With r2SCAN+rVV10, we obtain for AuNa2Rb3Sb2 in No. 166 an effective mass of electrons in the (001) plane of 0.29 m_0 and an effective electron mass in the c direction of 0.15 m_0.

With HSE06 hybrid DFT, we obtain for an O monovacancy (v_{O}) in zircon-type VLuO4 in No. 141 (remark: further charges may be stable) an ε(+/0) − Ev of 3.69 eV.

With r2SCAN meta-GGA, we obtain for Pd5MgSb in No. 123 an incompressibility of 140 GPa.

With r2SCAN+rVV10, we obtain for PuAgFr2Br6 in No. 225 an E_hull of 0.0 meV/atom, a mass density of 5.86 g/cm³ and an energy of formation including the spin-orbit interaction of -1.677 eV atom⁻¹.

With r2SCAN meta-GGA, we obtain for a neutral Mg monovacancy (VMg) in Zn2MgO3 in No. 9 (in the magnesium-rich limit) a formation energy of 8.83 eV.

Calculations on RbAgMoCl6 in P312 with r2SCAN+U+rVV10 yield a calculated band gap Eg of 0.20 eV.

Calculations on Al3Cu7La2 in No. 10 with r2SCAN meta-GGA yield a cell volume per atom of 16.5 Å³/atom.

With r2SCAN meta-GGA, we obtain for the As 3d photoelectron line of marcasite-type RuAs2 in No. 58 (reference: arsenic, in space group 166) a binding energy relative to the valence band maximum of 40.47 eV, a core-level binding energy shift of -1.23 eV, a core-level binding energy shift due to initial-state effects of -1.22 eV and a final-state contribution to the CLS of -0.01 eV.